stannite CCdTS; PET-OMat-S (machine-learned potential); volume 21.7 Å³ per atom
Al5P2As2Sb [R3m]; PET-OMAD-S (machine-learned potential); bulk modulus 68 GPa